First-principles data

rhombohedral Ge3Ir2Te3 (No. 148)
functional: r2SCAN+rVV10
total magnetic moment per formula unit: 0.00 μB

tetragonal Mn2CdSiO5 (No. 129)
functional: DFT (r2SCAN)
total magnetic moment per formula unit: 0.00 μB

tetragonal sodium digermanate (Na2Ge2O5) (No. 129)
functional: DFT (r2SCAN)
total magnetic moment per formula unit: 0.00 μB

triclinic Pb2HF10P (No. 2)
functional: r2SCAN+rVV10
total magnetic moment per formula unit: 0.00 μB

rhombohedral LiSbBr6 (No. 148)
functional: r2SCAN+rVV10
total magnetic moment per formula unit: 0.00 μB

Na3Ce2VSe6 (C2/m)
functional: r2SCAN+rVV10
total magnetic moment per formula unit: 4.00 μB

orthorhombic Ni3FeMn4 (No. 47)
functional: BEEF-vdW
remark: another spin order may be lower
total magnetic moment per formula unit: 16.79 μB

2H-molybdenum ditelluride (No. 194)
functional: r2SCAN+rVV10
total magnetic moment per formula unit: 0.00 μB

cubic Pd4BaGe12 (No. 204)
functional: DFT (r2SCAN)
total magnetic moment per formula unit: 0.00 μB

Ba3Ge4S (Pnma)
functional: HSEsol
total magnetic moment per formula unit: 0.00 μB

monoclinic Sn2MnAg2F14 (No. 12)
functional: PBE+U
remark: another spin order may be lower
total magnetic moment per formula unit: 4.84 μB

orthorhombic Y4Li2As2Te3 (No. 44)
functional: DFT (PBE)
total magnetic moment per formula unit: 0.00 μB